1. SrNb2O6 (space group P21/c), F on O's site, site 4e at 0.25 0.14 0.37: r2SCAN with HSE06 band edges (remark: further charges may be stable) number of unpaired spins in charge state +1 0.00, number of unpaired spins in charge state 0 1